Calculated properties

With DFT (r2SCAN), we obtain for CuAg2SiS4 in I-4 a mean Bader charge (Ag) of 0.48 e, a mean Bader charge (Cu) of 0.64 e, a mean Bader charge (Si) of 2.66 e and a mean Bader charge (S) of -1.07 e.
Calculations on CuPd2Zr in I4/mmm (-4.5% biaxial strain in the (110) plane) with DFT (r2SCAN) yield a volume of 14.8 Å³ per atom.